First-principles data

1. Ca2RuCu3Ga4 (space group P-4m2): DFT (r2SCAN) number of electrons in occupied 4p states per Ga atom 2.6, occupied Ga 4p band center relative to the Fermi level -2.69 eV
2. Ba3Ga10GeO20 (space group No. 12): DFT (r2SCAN) band center of the strongest IR absorption 443 cm-1, maximum IR mode intensity 3117 km/mol, summed IR intensity ΣI_IR 20561 km/mol, frequency of the highest polar LO mode 850 cm-1
3. Rb2VF4 (space group No. 139): DFT (r2SCAN) calculated largest Eg near the Fermi energy 1.875 eV, calculated HOMO-LUMO gap 1.875 eV
4. In2GaAl4P7 (space group No. 8), Si replacing Al (Si_Al) (site 4 of 4), 1 in 8: DFT (r2SCAN) a-axis lattice constant 17.06 Å, b 3.978 Å, lattice parameter c 9.612 Å, mean dopant-site bond length (CN = 4) 2.298 Å, ΔV_atom/V_atom -1.006 %
5. 3R-CaSi2 (space group No. 166), P in dilute solid solution: DFT (r2SCAN) (remark: it replaces Si) ΔH_sol at saturation 1.21 eV, volume change of the host lattice -5.8 Å³ per solute atom, strongest impurity–vacancy binding energy (vacancy on a neighbouring site) 1.11 eV
6. HfTeSe4 (space group P2/m), sheet, 3 layers: rVV10 cleavage energy 0.40 J/m2
7. Ba4PbTi3O12 (space group No. 229): r²SCAN shifted to the HSE06 gap long-wavelength refractive index 2.25, electronic part of the relative permittivity (εel) 5.06, refractive index at 589 nm 2.34, Abbe value 18, lowest photon energy with direct absorption coefficient α_dir ≥ 1 μm⁻¹ 3.56 eV, calculated absorption threshold measured from the band-gap energy 0.62 eV
8. TbEr2YN4 (space group No. 10): DFT (r2SCAN) electron effective mass 0.20 m_e
9. YSc3Ni8 (space group No. 156): DFT (r2SCAN) reflectance at 450 nm 58 %, reflectance at 550 nm 62 %, reflectance at 633 nm 61 %, reflectance at 650 nm 62 %
10. SrAu2In2 (space group Pnma): DFT (r2SCAN) stiffness coefficient c11 93.6 GPa, stiffness coefficient c12 43.3 GPa, stiffness coefficient c13 55.5 GPa, stiffness coefficient c22 99.1 GPa, stiffness coefficient c23 51.2 GPa, stiffness coefficient c33 87.0 GPa
11. Sc2CF2 (space group No. 166): hybrid DFT (HSE06) calculated band gap 1.82 eV
12. Ir4Ga8Si (space group No. 64): DFT (r2SCAN) bulk elastic modulus 173 GPa
13. Ni3B (space group No. 62): DFT (r2SCAN) superconducting critical temperature Tc at μ* = 0.10 0.00 K, superconducting critical temperature Tc at μ* = 0.16 0.00 K
14. Bi3SbS6 (space group No. 11), (10-2) surface: r²SCAN+rVV10 specific surface energy 0.30 J/m2
15. Sr3ZrSi2O9 (space group P21/c): hybrid DFT (HSE06) calculated band gap 6.22 eV
16. W2MnB2 (space group No. 127), (100) surface, terminated by half a plane of Mn, with B beneath: DFT (r2SCAN) work function 4.33 eV
17. Ag2S3 (space group No. 43), hole carriers: r²SCAN + spin-orbit coupling (remark: The undoped crystal's own electrons and holes change the coefficient by 10 μV/K or more up to 10¹⁸ per cm³ at 900 K, and the second set's often at heavier doping and lower temperature too. Those values hang on the gap, and on giving electrons and holes the same relaxation time. r2SCAN usually makes a gap too narrow. HSE06 gives these bands a gap of 1.71 eV) thermoelectric power at room temperature and a carrier density of 1e+18 cm⁻³ 430 μV K⁻¹, thermoelectric power at room temperature and a carrier density of 1e+19 cm⁻³ 237 μV K⁻¹, thermoelectric power at room temperature and a carrier density of 1e+20 cm⁻³ 83 μV K⁻¹
18. Au2Rh2Ge2Se7S (space group No. 8): DFT (r2SCAN) mean atomic volume 21.2 Å3/atom
19. TiCrGeC (space group No. 164): DFT (r2SCAN) average Bader volume of Ti 9.2 Å^3, average Bader volume of Cr 9.5 Å^3, average Bader volume of Ge 20.4 Å^3, average Bader volume of C 11.8 Å^3
20. NaBaTaS4 (space group P21/c): r²SCAN+rVV10 mean atomic volume 26.3 Å3/atom
21. GdOsB2 (space group No. 62): DFT (r2SCAN) stiffness coefficient c11 356 GPa, stiffness coefficient c12 94.9 GPa, stiffness coefficient c13 137 GPa, stiffness coefficient c22 412 GPa, stiffness coefficient c23 146 GPa, stiffness coefficient c33 368 GPa
22. Li4AlOsO6 (space group No. 5), 189Os Mössbauer spectroscopy: DFT (r2SCAN) Os Mössbauer isomer shift with respect to the ¹⁸⁹Ir source -0.19 mm/s
23. La3GaN (space group Pm-3m): r²SCAN+rVV10 real part of the dielectric function at 633 nm -5.9, optical dielectric constant (imaginary part, 633 nm) 18
24. Pa3Rh3Sb4 (space group No. 220), C replacing Sb (C_Sb), in the growth that favours it most: r²SCAN with HSE06 band edges formation energy for EF in the middle of the band gap 3.58 eV